tetragonal Ga2BiLuO6 (P4/mmm) by MACE-MPA-0 (machine-learned potential) → volume of the unit cell (10 atoms) 114.7 Å³
trigonal B3NAsSb (P3m1) by PET-OMat-S (machine-learned potential) → volume of the unit cell (6 atoms) 77.28 Å³
tetragonal PbGeTe4 (I422) by OFR2 → volume of the unit cell (12 atoms) 360.1 Å³
BaIn2O4 (P21/m) by r2SCAN meta-GGA → volume of the unit cell (Z = 2) 230.0 Å³
6H-SiC (P6_3mc) by non-SCC DFTB (tight binding) → volume of the unit cell (Z = 6) 126.5 Å³
monoclinic PaAc2Cs2Se6 (C2/m) by r²SCAN+rVV10 → volume of the unit cell (22 atoms) 870.8 Å³
CSi3 (R3m) by GGA-PBEsol → volume of the unit cell (hexagonal axes) 171.7 Å³, number of formula units Z 3, volume per atom 14.31 Å³
trigonal GaLa6Te5 (P-3m1) by rev-vdW-DF2 → volume of the unit cell 396.8 Å³, number of formula units Z 1, volume per atom 33.07 Å³
rhombohedral Zn2PdBa (R3m) by GGA-PBEsol → volume of the unit cell (hexagonal axes, Z = 3) 282.1 Å³
cubic Ga2O3 (Ia-3) by r2SCAN meta-GGA → volume of the unit cell (Z = 16) 795.0 Å³
tetragonal Ag2Sb2Te3Se (I4/mmm) by r2SCAN meta-GGA → volume of the unit cell 431.6 Å³, number of formula units Z 2
TlCdVO4 (Cc) by GGA-PBEsol → volume of the unit cell (28 atoms) 501.5 Å³
hexagonal NiYAs (P6_3/mmc) by TPSS → volume of the unit cell (Z = 2) 108.2 Å³
LiSbSe2 (Cmme) by r2SCAN meta-GGA → volume of the unit cell (Z = 8) 743.5 Å³
cubic HfPbSe3 (Pm-3m) by r2SCAN meta-GGA → volume of the unit cell 138.1 Å³, number of formula units Z 1, volume per atom 27.62 Å³
tetragonal SrBa2Br6 (I4/mmm) by r²SCAN+rVV10 → volume of the unit cell (18 atoms) 648.9 Å³, volume per atom 36.05 Å³
orthorhombic CoFe3La2Ge4 (C222) by r2SCAN meta-GGA → volume of the unit cell 362.8 Å³, number of atoms in the cell 20
anatase TiO2 (I4_1/amd) by PET-MAD-S 1.6 (machine-learned potential) → volume of the unit cell (Z = 4) 136.0 Å³
IrV2O6 (P321) by r2SCAN meta-GGA → volume of the unit cell (Z = 3) 264.1 Å³
GeO2 (I41/amd) by GGA-PBEsol → volume of the unit cell 126.2 Å³, number of atoms in the cell 12, volume per atom 10.51 Å³
monoclinic PuTl3Rb2O6 (C2/m) by r²SCAN+U → volume of the unit cell 489.1 Å³, number of atoms in the cell 24
trigonal BaSb2O6 (P-31m) by MACE-MPA-0 (machine-learned potential) → volume of the unit cell 148.0 Å³, number of atoms in the cell 9
K3LiNp2Se6 (C2/m) by r²SCAN+rVV10 → volume of the unit cell 685.2 Å³, number of formula units Z 2, volume per atom 28.55 Å³
monoclinic PtTiHfS6 (Cm) by r²SCAN+rVV10 → volume of the unit cell (18 atoms) 366.8 Å³
rhombohedral AlLuO3 (R3c) by r2SCAN meta-GGA → volume of the unit cell (hexagonal axes) 299.6 Å³, number of formula units Z 6, volume per atom 9.986 Å³
rhombohedral IrSc3O6 (R-3) by r2SCAN meta-GGA → volume of the unit cell (hexagonal axes) 703.2 Å³, number of formula units Z 6, volume per atom 11.72 Å³
orthorhombic Rb2Se3 (Cmc2_1) by r²SCAN+rVV10 → volume of the unit cell (20 atoms) 662.8 Å³
tetragonal HgMnHf (P4/nmm) by r2SCAN meta-GGA → volume of the unit cell (Z = 2) 113.2 Å³
Sb4Te3 (R-3m) by r2SCAN meta-GGA → volume of the unit cell (hexagonal axes, Z = 3) 700.0 Å³
SiO2 (C2/m) by r2SCAN meta-GGA → volume of the unit cell (72 atoms) 1341 Å³, volume per atom 18.62 Å³
tetragonal CSi5 (I-4m2) by DFT-LDA → volume of the unit cell 191.3 Å³, number of formula units Z 2
monoclinic FeK2Ge3Se8 (P2_1) by r²SCAN0 → volume of the unit cell (56 atoms) 1673 Å³, volume per atom 29.87 Å³